Computed values

crystal & space group & case & method & remark & result \\
\hline
β-silicon nitride & - & holes & r²SCAN+SOC & - & Seebeck coefficient at 300 K (doping 1e+18 per cm³) 563 μV/K; Seebeck coefficient at 300 K (doping 1e+19 per cm³) 366 μV/K; Seebeck coefficient at 300 K (doping 1e+20 per cm³) 180 μV/K; Seebeck coefficient at 300 K (doping 1e+21 per cm³) 54 μV/K \\
rubidium hexafluoroplatinate(IV) & P-3m1, no. 164 & conduction-band electrons & r²SCAN+SOC & The electrons are so heavy that they may hop rather than move in bands, which the calculation assumes & Seebeck coefficient at 300 K (doping 1e+18 per cm³) -794 μV/K; Seebeck coefficient at 300 K (doping 1e+19 per cm³) -596 μV/K; Seebeck coefficient at 300 K (doping 1e+20 per cm³) -397 μV/K; Seebeck coefficient at 300 K (doping 1e+21 per cm³) -196 μV/K \\
RbBiSiS4 & P21/c, no. 14 & holes & r²SCAN+SOC & - & Seebeck coefficient at 300 K (doping 1e+18 per cm³) 674 μV/K; Seebeck coefficient at 300 K (doping 1e+19 per cm³) 476 μV/K; Seebeck coefficient at 300 K (doping 1e+20 per cm³) 280 μV/K; Seebeck coefficient at 300 K (doping 1e+21 per cm³) 104 μV/K \\
copper gallium telluride & R3m, no. 160 & holes & r²SCAN+SOC & The undoped crystal's own electrons and holes change the coefficient by 10 μV/K or more up to 10²⁰ per cm³ at 300 K, up to 10²¹ at 600 K and up to 10²¹ at 900 K, and the second set's often at heavier doping and lower temperature too. Those values, of which some even have their sign reversed, hang on the overlap, and on giving electrons and holes the same relaxation time. r2SCAN can close a real gap. HSE06 gives these bands no gap & Seebeck coefficient at 300 K (doping 1e+18 per cm³) -14 μV/K; Seebeck coefficient at 300 K (doping 1e+19 per cm³) -14 μV/K; Seebeck coefficient at 300 K (doping 1e+20 per cm³) -9 μV/K; Seebeck coefficient at 300 K (doping 1e+21 per cm³) 24 μV/K \\
Zr2ON2 & P1, no. 1 & holes & HSE06+SOC & - & Seebeck coefficient at 300 K (doping 1e+18 per cm³) 603 μV/K; Seebeck coefficient at 300 K (doping 1e+19 per cm³) 406 μV/K; Seebeck coefficient at 300 K (doping 1e+20 per cm³) 216 μV/K; Seebeck coefficient at 300 K (doping 1e+21 per cm³) 58 μV/K \\
CdSe & Fm-3m & holes & HSE06+SOC & - & Seebeck coefficient at 300 K (doping 1e+18 per cm³) 616 μV/K; Seebeck coefficient at 300 K (doping 1e+19 per cm³) 467 μV/K; Seebeck coefficient at 300 K (doping 1e+20 per cm³) 288 μV/K; Seebeck coefficient at 300 K (doping 1e+21 per cm³) 128 μV/K \\
K2LiVO4 & C2/m, no. 12 & conduction-band electrons & HSE06+SOC & The electrons are so heavy that they may hop rather than move in bands, which the calculation assumes & Seebeck coefficient at 300 K (doping 1e+18 per cm³) -754 μV/K; Seebeck coefficient at 300 K (doping 1e+19 per cm³) -555 μV/K; Seebeck coefficient at 300 K (doping 1e+20 per cm³) -358 μV/K; Seebeck coefficient at 300 K (doping 1e+21 per cm³) -164 μV/K \\
Sb2SeS2 & C2/m, no. 12 & conduction-band electrons & HSE06+SOC & - & Seebeck coefficient at 300 K (doping 1e+18 per cm³) -479 μV/K; Seebeck coefficient at 300 K (doping 1e+19 per cm³) -288 μV/K; Seebeck coefficient at 300 K (doping 1e+20 per cm³) -124 μV/K; Seebeck coefficient at 300 K (doping 1e+21 per cm³) -15 μV/K \\
barium zirconate & I4/mcm, no. 140 & holes & r²SCAN+SOC & - & Seebeck coefficient at 300 K (doping 1e+18 per cm³) 747 μV/K; Seebeck coefficient at 300 K (doping 1e+19 per cm³) 549 μV/K; Seebeck coefficient at 300 K (doping 1e+20 per cm³) 352 μV/K; Seebeck coefficient at 300 K (doping 1e+21 per cm³) 164 μV/K \\
Mg(BF4)F & C2/c, no. 15 & holes & HSE06+SOC & The holes are so heavy that they may hop rather than move in bands, which the calculation assumes & Seebeck coefficient at 300 K (doping 1e+18 per cm³) 852 μV/K; Seebeck coefficient at 300 K (doping 1e+19 per cm³) 654 μV/K; Seebeck coefficient at 300 K (doping 1e+20 per cm³) 455 μV/K; Seebeck coefficient at 300 K (doping 1e+21 per cm³) 256 μV/K \\
Li2NiO3 & C2/m, no. 12 & conduction-band electrons & r²SCAN+U+SOC & - & Seebeck coefficient at 300 K (doping 1e+18 per cm³) -639 μV/K; Seebeck coefficient at 300 K (doping 1e+19 per cm³) -441 μV/K; Seebeck coefficient at 300 K (doping 1e+20 per cm³) -250 μV/K; Seebeck coefficient at 300 K (doping 1e+21 per cm³) -108 μV/K \\
CaZr(BO3)2 & R-3 & holes & r²SCAN+SOC & - & Seebeck coefficient at 300 K (doping 1e+18 per cm³) 704 μV/K; Seebeck coefficient at 300 K (doping 1e+19 per cm³) 506 μV/K; Seebeck coefficient at 300 K (doping 1e+20 per cm³) 311 μV/K; Seebeck coefficient at 300 K (doping 1e+21 per cm³) 141 μV/K \\
Rb2Mg(H2P2O7)2·2H2O & P-1, no. 2 & conduction-band electrons & r²SCAN+SOC & - & Seebeck coefficient at 300 K (doping 1e+18 per cm³) -408 μV/K; Seebeck coefficient at 300 K (doping 1e+19 per cm³) -217 μV/K; Seebeck coefficient at 300 K (doping 1e+20 per cm³) -70 μV/K \\
magnesium molybdate & C2/c, no. 15 & conduction-band electrons & r²SCAN+SOC & - & Seebeck coefficient at 300 K (doping 1e+18 per cm³) -622 μV/K; Seebeck coefficient at 300 K (doping 1e+19 per cm³) -425 μV/K; Seebeck coefficient at 300 K (doping 1e+20 per cm³) -232 μV/K; Seebeck coefficient at 300 K (doping 1e+21 per cm³) -77 μV/K \\
sodium zinc orthosilicate & Pc, no. 7 & conduction-band electrons & r²SCAN+SOC & - & Seebeck coefficient at 300 K (doping 1e+18 per cm³) -386 μV/K; Seebeck coefficient at 300 K (doping 1e+19 per cm³) -197 μV/K; Seebeck coefficient at 300 K (doping 1e+20 per cm³) -61 μV/K \\
β-sodium bisulfate & - & holes & r²SCAN+SOC & The holes are so heavy that they may hop rather than move in bands, which the calculation assumes & Seebeck coefficient at 300 K (doping 1e+18 per cm³) 807 μV/K; Seebeck coefficient at 300 K (doping 1e+19 per cm³) 609 μV/K; Seebeck coefficient at 300 K (doping 1e+20 per cm³) 410 μV/K; Seebeck coefficient at 300 K (doping 1e+21 per cm³) 207 μV/K \\
layered LiRhO2 & R-3m, no. 166 & conduction-band electrons & r²SCAN+SOC & - & Seebeck coefficient at 300 K (doping 1e+18 per cm³) -674 μV/K; Seebeck coefficient at 300 K (doping 1e+19 per cm³) -476 μV/K; Seebeck coefficient at 300 K (doping 1e+20 per cm³) -281 μV/K; Seebeck coefficient at 300 K (doping 1e+21 per cm³) -113 μV/K \\
ReO3-type scandium fluoride & - & holes & HSE06+SOC & - & Seebeck coefficient at 300 K (doping 1e+18 per cm³) 819 μV/K; Seebeck coefficient at 300 K (doping 1e+19 per cm³) 621 μV/K; Seebeck coefficient at 300 K (doping 1e+20 per cm³) 423 μV/K; Seebeck coefficient at 300 K (doping 1e+21 per cm³) 229 μV/K \\
B1 cadmium sulfide & - & holes & HSE06+SOC & - & Seebeck coefficient at 300 K (doping 1e+18 per cm³) 743 μV/K; Seebeck coefficient at 300 K (doping 1e+19 per cm³) 545 μV/K; Seebeck coefficient at 300 K (doping 1e+20 per cm³) 347 μV/K; Seebeck coefficient at 300 K (doping 1e+21 per cm³) 150 μV/K \\
SrSe2O5 & P-1 & holes & r²SCAN+SOC & The holes are so heavy that they may hop rather than move in bands, which the calculation assumes & Seebeck coefficient at 300 K (doping 1e+18 per cm³) 676 μV/K; Seebeck coefficient at 300 K (doping 1e+19 per cm³) 477 μV/K; Seebeck coefficient at 300 K (doping 1e+20 per cm³) 280 μV/K; Seebeck coefficient at 300 K (doping 1e+21 per cm³) 90 μV/K \\
SiS2-type beryllium bromide & - & conduction-band electrons & HSE06+SOC & - & Seebeck coefficient at 300 K (doping 1e+18 per cm³) -436 μV/K; Seebeck coefficient at 300 K (doping 1e+19 per cm³) -246 μV/K; Seebeck coefficient at 300 K (doping 1e+20 per cm³) -96 μV/K; Seebeck coefficient at 300 K (doping 1e+21 per cm³) -45 μV/K \\
chalcopyrite AgGaS2 & I-42d & holes & HSE06+SOC & - & Seebeck coefficient at 300 K (doping 1e+18 per cm³) 534 μV/K; Seebeck coefficient at 300 K (doping 1e+19 per cm³) 342 μV/K; Seebeck coefficient at 300 K (doping 1e+20 per cm³) 188 μV/K; Seebeck coefficient at 300 K (doping 1e+21 per cm³) 88 μV/K \\
scandium bromide & R-3, no. 148 & conduction-band electrons & HSE06+SOC & - & Seebeck coefficient at 300 K (doping 1e+18 per cm³) -761 μV/K; Seebeck coefficient at 300 K (doping 1e+19 per cm³) -563 μV/K; Seebeck coefficient at 300 K (doping 1e+20 per cm³) -365 μV/K; Seebeck coefficient at 300 K (doping 1e+21 per cm³) -171 μV/K \\
α-hexacelsian (barium aluminosilicate) & - & conduction-band electrons & r²SCAN+SOC & - & Seebeck coefficient at 300 K (doping 1e+18 per cm³) -403 μV/K; Seebeck coefficient at 300 K (doping 1e+19 per cm³) -213 μV/K; Seebeck coefficient at 300 K (doping 1e+20 per cm³) -68 μV/K \\
ordered K1.5Na0.5WO4 & C2/c, no. 15 & holes & r²SCAN+SOC & The holes are so heavy that they may hop rather than move in bands, which the calculation assumes & Seebeck coefficient at 300 K (doping 1e+18 per cm³) 828 μV/K; Seebeck coefficient at 300 K (doping 1e+19 per cm³) 629 μV/K; Seebeck coefficient at 300 K (doping 1e+20 per cm³) 431 μV/K; Seebeck coefficient at 300 K (doping 1e+21 per cm³) 231 μV/K \\
Ba2UO2(PO4)2 & P-1, no. 2 & conduction-band electrons & r²SCAN+SOC & The electrons are so heavy that they may hop rather than move in bands, which the calculation assumes & Seebeck coefficient at 300 K (doping 1e+18 per cm³) -769 μV/K; Seebeck coefficient at 300 K (doping 1e+19 per cm³) -571 μV/K; Seebeck coefficient at 300 K (doping 1e+20 per cm³) -372 μV/K; Seebeck coefficient at 300 K (doping 1e+21 per cm³) -165 μV/K \\
RbCu3S2 & C2/m & electrons & r²SCAN+SOC & The undoped crystal's own electrons and holes change the coefficient by 10 μV/K or more up to 10¹⁸ per cm³ at 900 K, and the second set's often at heavier doping and lower temperature too. Those values hang on the gap, and on giving electrons and holes the same relaxation time. r2SCAN usually makes a gap too narrow. HSE06 gives these bands a gap of 1.54 eV & Seebeck coefficient at 300 K (doping 1e+18 per cm³) -334 μV/K; Seebeck coefficient at 300 K (doping 1e+19 per cm³) -154 μV/K; Seebeck coefficient at 300 K (doping 1e+20 per cm³) -46 μV/K \\
IrGa2 & Cmcm, no. 63 & conduction-band electrons & HSE06+SOC & - & Seebeck coefficient at 300 K (doping 1e+18 per cm³) 1 μV/K; Seebeck coefficient at 300 K (doping 1e+19 per cm³) 1 μV/K; Seebeck coefficient at 300 K (doping 1e+20 per cm³) 2 μV/K; Seebeck coefficient at 300 K (doping 1e+21 per cm³) 3 μV/K \\
Sr3Sc2Bi4 & C2/m, no. 12 & holes & r²SCAN+SOC & The undoped crystal's own electrons and holes change the coefficient by 10 μV/K or more up to 10¹⁸ per cm³ at 300 K, up to 10²⁰ at 600 K and up to 10²⁰ at 900 K, and the second set's often at heavier doping and lower temperature too. Those values hang on the gap, and on giving electrons and holes the same relaxation time. r2SCAN usually makes a gap too narrow & Seebeck coefficient at 300 K (doping 1e+18 per cm³) 338 μV/K; Seebeck coefficient at 300 K (doping 1e+19 per cm³) 319 μV/K; Seebeck coefficient at 300 K (doping 1e+20 per cm³) 146 μV/K \\
Li4NH & I41/a & electrons & HSE06+SOC & - & Seebeck coefficient at 300 K (doping 1e+18 per cm³) -403 μV/K; Seebeck coefficient at 300 K (doping 1e+19 per cm³) -212 μV/K; Seebeck coefficient at 300 K (doping 1e+20 per cm³) -69 μV/K; Seebeck coefficient at 300 K (doping 1e+21 per cm³) -77 μV/K \\
Au3SbS3 & R3c, no. 161 & holes & HSE06+SOC & - & Seebeck coefficient at 300 K (doping 1e+18 per cm³) 450 μV/K; Seebeck coefficient at 300 K (doping 1e+19 per cm³) 257 μV/K; Seebeck coefficient at 300 K (doping 1e+20 per cm³) 104 μV/K; Seebeck coefficient at 300 K (doping 1e+21 per cm³) 56 μV/K \\
CdSnGeAsP & P1, no. 1 & conduction-band electrons & r²SCAN+SOC & The undoped crystal's own electrons and holes change the coefficient by 10 μV/K or more up to 10²⁰ per cm³ at 300 K, up to 10²⁰ at 600 K and up to 10²⁰ at 900 K, and the second set's often at heavier doping and lower temperature too. Those values hang on the overlap, and on giving electrons and holes the same relaxation time. r2SCAN can close a real gap. HSE06 gives these bands a gap of 0.04 eV & Seebeck coefficient at 300 K (doping 1e+18 per cm³) -24 μV/K; Seebeck coefficient at 300 K (doping 1e+19 per cm³) -30 μV/K; Seebeck coefficient at 300 K (doping 1e+20 per cm³) -65 μV/K; Seebeck coefficient at 300 K (doping 1e+21 per cm³) -28 μV/K \\